When C2I (Pmma) is calculated with r2SCAN+rVV10, the volume is 19.3 Å³/atom.
When YNi3B2 (P6/mmm) is calculated with r2SCAN+rVV10, the net spin moment is 0.00 μ_B/atom.